First-principles data

Crystal & Space group & Method & Result \\
\hline
FeRuPtAu5 & Pmm2 & r²SCAN & unit cell volume (8 atoms) 130.2 Å³ \\
Heusler Co2MnGa & Fm-3m & r2SCAN-L & unit cell volume (16 atoms) 183.6 Å³; volume per atom 11.47 Å³ \\